Simulation summary

According to DFT (r2SCAN), NbCo2Rh [P4/mmm] has an absorption of a small sphere in water (400 to 700 nm) of 6.3 μm²/μm³ and an absorption of a small sphere in water (700 to 1350 nm) of 1.9 μm²/μm³.

According to hybrid DFT (HSE06), a Sc_Al center in O0.6Al0.4 glass (remark: this method missed its lab check; a learned potential made the glass) has a standard deviation over sites of the vertical level above valence band (charge -1 to 0) of 0.14 eV.

According to r2SCAN + spin-orbit coupling, MnGa2S4 (manganese thiogallate) [I-42m] has a magnetic anisotropy constant of 0.0067 MJ/m³ and a magnetic anisotropy energy of 0.0063 meV per magnetic atom.

According to DFT (r2SCAN), ScZrAu2 [P4/mmm] has a colour CIELAB (L*) of 69, a colour CIELAB (a*) of 11, a colour CIELAB (b*) of 13 and a colour CIELAB (C*) of 17.